Computed values

| formula | space group | functional | result |
|---|---|---|---|
| KHoS2 | R-3m | r²SCAN+rVV10 | m$_{e}$* (DOS) 1.4 m_e; N$_{C}$ (300 K) 4e+19 cm^-3; energy separation to the next conduction band 2.64 eV; hole effective mass m$_{p}$* 0.84 m_e; m*$_{DOS}$,h 1.7 m_e; effective density of states at the valence band edge at 300 K 5.3e+19 cm^-3 |
| calcium carbodiimide | P2$_{1}$/c, monoclinic | r²SCAN | m$_{e}$* (DOS) 4.8 m_e; N$_{C}$ (300 K) 2.6e+20 cm^-3; energy separation to the next conduction band 0.00 eV; hole effective mass m$_{p}$* 4.5 m_e; m*$_{DOS}$,h 7.9 m_e; effective density of states at the valence band edge at 300 K 5.6e+20 cm^-3 |
| Rb3YPu2S6 | C2/m | r²SCAN+rVV10 | m$_{e}$* (DOS) 17 m_e; N$_{C}$ (300 K) 1.8e+21 cm^-3; ΔE to next CB (same spin) 0.00 eV; m*$_{DOS}$,h 22 m_e; effective density of states at the valence band edge at 300 K 2.6e+21 cm^-3; E(VB) − E(VB−1) in the spin channel of the valence-band maximum 0.00 eV |
| CaLa2H8 | Immm | r²SCAN | m$_{e}$* (DOS) 1.4 m_e; N$_{C}$ (300 K) 4.1e+19 cm^-3; energy separation to the next conduction band 1.36 eV; hole effective mass m$_{p}$* 0.48 m_e; m*$_{DOS}$,h 0.87 m_e; effective density of states at the valence band edge at 300 K 2e+19 cm^-3 |